DFT results

TaPt (space group P4/nmm), -1.5% biaxial strain in the (100) plane | EAM (force field) | strain energy 2.588 meV/atom | average in-plane stress (tensile positive) -1.619 GPa
CsSrH<sub>3</sub> (space group #221), +1% uniaxial strain along [001] | r²SCAN | strain energy 0.133 meV/atom | stress along the uniaxial loading direction (positive for tension) 0.431 GPa